Computed values

## C16H17F3N2O2 (space group P-1)
r2SCAN+rVV10 shifted to the HSE06 gap results
long-wavelength limit of the optical refractive index n∞: 1.74
electronic dielectric constant: 3.02
RI at 589 nm: 1.81
optical birefringence (λ → ∞): 0.311
refractive-index anisotropy at 589 nm: 0.423
reciprocal dispersive power: 11

## C10H18CuN4O14P4 (space group P-1)
r2SCAN+rVV10 shifted to the HSE06 gap results
long-wavelength limit of the optical refractive index n∞: 1.64
electronic dielectric constant: 2.69
RI at 589 nm: 1.66
optical birefringence (λ → ∞): 0.123
refractive-index anisotropy at 589 nm: 0.129
reciprocal dispersive power: 51

## CsCuPbS2 (space group P2/c)
r2SCAN+rVV10 shifted to the HSE06 gap results
long-wavelength limit of the optical refractive index n∞: 2.45
electronic dielectric constant: 6.01
RI at 589 nm: 2.75
optical birefringence (λ → ∞): 0.293
refractive-index anisotropy at 589 nm: 0.493
photon energy at which the direct absorption coefficient reaches 1 μm⁻¹: 2.44 eV

## Li4Mn3O7 (space group P-1)
r2SCAN+U shifted to the HSE06 gap results
long-wavelength limit of the optical refractive index n∞: 2.12
electronic dielectric constant: 4.50
RI at 589 nm: 2.21
optical birefringence (λ → ∞): 0.235
refractive-index anisotropy at 589 nm: 0.262
reciprocal dispersive power: 17

## MoO12Sc6 (space group R-3)
r2SCAN shifted to the HSE06 gap results
long-wavelength limit of the optical refractive index n∞: 2.20
electronic dielectric constant: 4.86
RI at 589 nm: 2.29
optical birefringence (λ → ∞): 0.035
refractive-index anisotropy at 589 nm: 0.033
reciprocal dispersive power: 19

## AgCl6Li2Rh (space group R3)
r2SCAN shifted to the HSE06 gap results
long-wavelength limit of the optical refractive index n∞: 2.09
electronic dielectric constant: 4.39
RI at 589 nm: 2.23
optical birefringence (λ → ∞): 0.030
refractive-index anisotropy at 589 nm: 0.043
reciprocal dispersive power: 8.4

## Ag2CaCl6Cs2 (space group C2/m)
r2SCAN+rVV10 shifted to the HSE06 gap results
long-wavelength limit of the optical refractive index n∞: 1.72
electronic dielectric constant: 2.97
RI at 589 nm: 1.75
optical birefringence (λ → ∞): 0.051
refractive-index anisotropy at 589 nm: 0.055
reciprocal dispersive power: 38

## KNa2TlF6 (space group R3)
r2SCAN shifted to the HSE06 gap results
long-wavelength limit of the optical refractive index n∞: 1.45
electronic dielectric constant: 2.10
RI at 589 nm: 1.46
optical birefringence (λ → ∞): 0.007
refractive-index anisotropy at 589 nm: 0.008
reciprocal dispersive power: 50

## C6H4AgNO2 (space group P2_1/c)
r2SCAN+rVV10 shifted to the HSE06 gap results
long-wavelength limit of the optical refractive index n∞: 1.87
electronic dielectric constant: 3.49
RI at 589 nm: 1.92
optical birefringence (λ → ∞): 0.324
refractive-index anisotropy at 589 nm: 0.358
reciprocal dispersive power: 24

## Ag4Cu6F19 (space group I23)
r2SCAN shifted to the HSE06 gap results
long-wavelength limit of the optical refractive index n∞: 2.63
electronic dielectric constant: 6.90
RI at 589 nm: 1.36
photon energy at which the direct absorption coefficient reaches 1 μm⁻¹: 0.80 eV
calculated optical absorption onset relative to Eg: 0.01 eV
photon energy at which the direct absorption coefficient reaches 10 μm⁻¹: 0.82 eV

## NaO14Sb2Sm3Ti2 (space group C2/m)
r2SCAN shifted to the HSE06 gap results
long-wavelength limit of the optical refractive index n∞: 2.04
electronic dielectric constant: 4.16
RI at 589 nm: 2.09
optical birefringence (λ → ∞): 0.063
refractive-index anisotropy at 589 nm: 0.071
reciprocal dispersive power: 29

## CaCs4F12Zn3 (space group R-3m)
r2SCAN shifted to the HSE06 gap results
long-wavelength limit of the optical refractive index n∞: 1.52
electronic dielectric constant: 2.31
RI at 589 nm: 1.53
optical birefringence (λ → ∞): 0.003
refractive-index anisotropy at 589 nm: 0.003
reciprocal dispersive power: 91

## F6HfSr (space group Cmme)
r2SCAN shifted to the HSE06 gap results
long-wavelength limit of the optical refractive index n∞: 1.52
electronic dielectric constant: 2.32
RI at 589 nm: 1.53
optical birefringence (λ → ∞): 0.016
refractive-index anisotropy at 589 nm: 0.017
reciprocal dispersive power: 99

## BiBrSr2 (space group R-3m)
r2SCAN+rVV10 shifted to the HSE06 gap results
long-wavelength limit of the optical refractive index n∞: 2.60
electronic dielectric constant: 6.74
RI at 589 nm: 3.12
optical birefringence (λ → ∞): 0.042
refractive-index anisotropy at 589 nm: 0.320
photon energy at which the direct absorption coefficient reaches 1 μm⁻¹: 1.20 eV

## Rb8Sb2Se (space group Immm)
r2SCAN+rVV10 shifted to the HSE06 gap results
long-wavelength limit of the optical refractive index n∞: 2.37
electronic dielectric constant: 5.62
RI at 589 nm: 2.78
optical birefringence (λ → ∞): 0.071
refractive-index anisotropy at 589 nm: 0.276
photon energy at which the direct absorption coefficient reaches 1 μm⁻¹: 1.21 eV

## Ba2F6Zn (space group I4/mmm)
r2SCAN shifted to the HSE06 gap results
long-wavelength limit of the optical refractive index n∞: 1.56
electronic dielectric constant: 2.45
RI at 589 nm: 1.57
optical birefringence (λ → ∞): 0.003
refractive-index anisotropy at 589 nm: 0.003
reciprocal dispersive power: 88